tetragonal GeVO4 [I41md]
functional: r2SCAN+U
r2SCAN+U BTE phonon MFP at 50% thermal conductivity accumulation at 300 K: 48.5 nm
4-phonon to total scattering rate ratio τ_4ph⁻¹/τ_tot⁻¹ for heat-carrying modes (phonon BTE, r2SCAN+U, 300 K): 3.9 %

triclinic Sr6YMnB6O18 [P-1]
functional: r2SCAN+U
r2SCAN+U BTE phonon MFP at 50% thermal conductivity accumulation at 300 K: 22.0 nm
4-phonon to total scattering rate ratio τ_4ph⁻¹/τ_tot⁻¹ for heat-carrying modes (phonon BTE, r2SCAN+U, 300 K): 8.4 %

orthorhombic NiY2BaO5 [Immm]
functional: r2SCAN+U
r2SCAN+U BTE phonon MFP at 50% thermal conductivity accumulation at 300 K: 7.5 nm
4-phonon to total scattering rate ratio τ_4ph⁻¹/τ_tot⁻¹ for heat-carrying modes (phonon BTE, r2SCAN+U, 300 K): 12.1 %